Calculated properties

1. Cu3PO4 (copper(I) phosphate) (P-43m), valence-band holes: HSE06+SOC Seebeck coefficient at 300 K (doping 1e+18 per cm³) 674 μV/K, Seebeck coefficient at 300 K (doping 1e+19 per cm³) 476 μV/K, Seebeck coefficient at 300 K (doping 1e+20 per cm³) 281 μV/K, Seebeck coefficient at 300 K (doping 1e+21 per cm³) 111 μV/K
2. Br8 Li2 Pu1 Sn1 (P-1): r²SCAN+rVV10 shifted to the HSE06 gap refractive index at long wavelengths 2.23, electronic permittivity 4.97, refractive index at 589 nm 2.08, birefringence at long wavelengths 0.418, birefringence at 589 nm 0.270, onset of direct absorption at 1 per μm 1.07 eV
3. Au2 Ga2 Hf1 Zr1 (P-6m2): DFT (r2SCAN) unscreened plasma energy of free electrons 2.43 eV, least unscreened plasma energy over polarisations 2.11 eV, lowest plasmon 13.86 eV, sunlight absorbed by an opaque piece 49 %, daylight through a 10 nm film 17 %, width of hyperbolic range 0.00 eV
4. Ba1 Ca2 Pd1 (Cmcm): DFT (r2SCAN) bulk modulus 20 GPa
5. K1 P3 Si2 (C2/c): hybrid DFT (HSE06) calculated band gap 1.68 eV
6. Cl2 Ni1 Pt1 S2 (P-3m1): r²SCAN+rVV10 volume 19.8 Å³/atom
7. Hf1 O8 Si1 Ti2 (Cmm2): DFT (PBEsol) lowest optical phonon at the zone centre (negative if imaginary) -151.4 cm⁻¹, mean electronic relative permittivity 6.127, long-wavelength refractive index (mean over directions) 2.475
8. KLiSi2O5 (P21): DFT (r2SCAN) mean Bader basin volume (K) 20.7 Å³, mean Bader basin volume (Li) 3.0 Å³, mean Bader basin volume (Si) 2.8 Å³, mean Bader basin volume (O) 17.7 Å³
9. kesterite-type Ag2ZnGeSe4, valence-band holes: r²SCAN+SOC (remark: The undoped crystal's own electrons and holes change the coefficient by 10 μV/K or more up to 10¹⁹ per cm³ at 900 K, and the second set's often at heavier doping and lower temperature too. Those values, of which some even have their sign reversed, hang on the gap, and on giving electrons and holes the same relaxation time. r2SCAN usually makes a gap too narrow. HSE06 gives these bands a gap of 1.23 eV) Seebeck coefficient at 300 K (doping 1e+18 per cm³) 450 μV/K, Seebeck coefficient at 300 K (doping 1e+19 per cm³) 266 μV/K, Seebeck coefficient at 300 K (doping 1e+20 per cm³) 137 μV/K, Seebeck coefficient at 300 K (doping 1e+21 per cm³) 67 μV/K
10. Ti2Nb3Mo4 (P-3m1): DFT (r2SCAN) shear modulus 44.4 GPa, Young's modulus 124 GPa, Poisson ratio 0.39, density 8.51 g/cm³, hydrostatic bulk modulus 192 GPa, universal anisotropy index 2.3
11. Cu1 S3 Ta1 (Pnma), absolute temperature 300 K: DFT (r2SCAN) cubic forces at classical thermal displacements percent of harmonic 18, four phonon percent of heat carrying phonons scattering 6, tunnelling percent of conductivity 1
12. Au1 Cu1 S4 (P2/c), valence-band holes: HSE06+SOC Seebeck coefficient at 300 K (doping 1e+18 per cm³) 474 μV/K, Seebeck coefficient at 300 K (doping 1e+19 per cm³) 282 μV/K, Seebeck coefficient at 300 K (doping 1e+20 per cm³) 125 μV/K, Seebeck coefficient at 300 K (doping 1e+21 per cm³) 41 μV/K
13. B2 AuZn (Pm-3m): DFT (r2SCAN) superconducting gap 0.22 meV, gap spread 69 %, London penetration depth 27 nm, coherence length 870 nm, Sommerfeld coefficient with phonon enhancement 1.9 mJ/(K² mol of formula units), states of both spins at Fermi level 0.23 per eV per atom
14. Fe7Zn (I4/mmm): DFT (r2SCAN) magnetisation 2.23 T, spin polarisation at Fermi level -59 %
15. NbTiSi (I4/mmm): DFT (PBEsol) lowest optical phonon at the zone centre (negative if imaginary) 136.0 cm⁻¹
16. Co1 Ni2 Ru1(11-20) (P-6m2), 3.8 Å thick film: WC density of states within about 0.2 eV of the Fermi level 1.745 states/eV per atom, spin polarisation near the Fermi level -51.11 %, largest spin moment on one atom 1.932 μB
17. Ni1 O8 V3 Zn2 (C2): r²SCAN+U bulk over shear modulus 3.09, longitudinal sound speed 7.05 km/s, transverse sound speed 3.35 km/s, mean sound speed 3.77 km/s, Debye temperature 513 K, minimum lattice thermal conductivity 1.6 W/(m K)
18. Dy2O3 (dysprosia) (P-3m1), absolute temperature 600 K: DFT (r2SCAN) lattice thermal conductivity 2.9 W/(m K), isotopically pure lattice thermal conductivity 2.9 W/(m K), lattice thermal conductivity in 100 nm grains 2.5 W/(m K), lattice thermal diffusivity 1.0 mm²/s, isochoric heat capacity 2.91 MJ/(m³ K), heat capacity weighted anharmonic linewidth percent of frequency 6.7
19. Zr7N8 (P-1): DFT (r2SCAN) energy given off on taking up solid Cu 0.00 eV per Cu atom, mass that the first step takes up as Cu 0.0 %
20. NbAs2 (20-1) deposited on HgCdTe2 (001) [zincblende (100)]: r²SCAN+rVV10 (remark: this method failed a lab check: work of separation) work of separation 0.354 J/m²
21. In2 Sb4 Sn1 Zn1 (I-42m): derived from HSE06, and from the study of doping limits (r²SCAN+rVV10, against HSE06's band edges) span between the two doping limits 0.54 eV
22. Zn(OH)2·H2O (P31c): DFT (r2SCAN) electronic permittivity by r2SCAN 2.18
23. Na1 Sb1 Te2 (Amm2), P1-type order, 50% pairs of dissimilar atoms: DFT (r2SCAN) mean electron mass 0.16 m_e
24. Ge1 Os1 (P2_13): hybrid DFT (HSE06) onset of strong absorption (10 per μm) 1.778 eV, reflectance at 589 nm 44.09 %, refractive index at 589 nm 4.846, extinction coefficient at 589 nm 0.704, refractive index at 193 nm 3.409, extinction coefficient at 193 nm 2.037